Calculated properties

| compound | symmetry | functional | remark | magnetic moment per formula unit [μB] |
|---|---|---|---|---|
| NbCu3 | Pm-3m | MGGAC | doubtful | 0.02 |
| AlO(OH) (aluminum oxide hydroxide) | R3m | r2SCAN | - | 0.00 |
| Pb3In2S6 | C2/m | r2SCAN | - | 0.00 |
| MnSn6 | Cmcm | PBEsol | another spin order may be lower | 3.06 |
| Ba3WO6 | Fm-3m | HSE06 | - | 0.00 |
| Li3RhH4 | Cmcm | r2SCAN | - | 0.00 |
| LiSbO3 (lithium metaantimonate) | R-3 | r2SCAN | - | 0.00 |
| TlAgBi2SnSe2S3 | P3m1 | r2SCAN+rVV10 | - | 0.00 |
| CrPb | P21 | PBEsol | - | 0.00 |
| Y12Co6Cu | Im-3 | r2SCAN | - | 2.55 |
| AgVOSe | Pmm2 | WC | another spin order may be lower | 1.87 |
| K4CdNi3F12 | R-3m | PBE+U | another spin order may be lower | 6.0 |